DFT results

HSEsol gives Mg4HgCd8Zn3Te16 (I-4) a cell volume V of 2081 Å³ and a number of formula units Z of 2.

PET-OMat-S+D3(BJ) (machine-learned potential) predicts that ZrSn2S6 (C2/m) has a volume of the conventional unit cell of 404.0 Å³ and a number of atoms in the cell of 18.

GGA-PBEsol predicts that SrW2O6 (P-31m) has a unit cell volume of 127.6 Å³, a number of formula units Z of 1 and a volume per atom of 14.17 Å³.

GGA-PBEsol gives Pb3P4 (P-43m) a unit cell volume (7 atoms) of 179.9 Å³.